Computed values

According to PBE+D3(BJ), VSn2NbTe8 (P2/m) has a unit cell volume of 334.4 Å³ and a number of formula units Z of 1.
At the rev-vdW-DF2 level, IBr3 (P-1) shows a unit cell volume of 273.1 Å³ and a number of atoms in the cell of 8.
According to DFT (PBEsol), titanium orthosilicate (TiSiO4) (#119) has a unit cell volume (12 atoms) of 247.3 Å³.
According to DFT (r2SCAN), Al3Fe5 (#229) has a unit cell volume (Z = 2) of 199.7 Å³.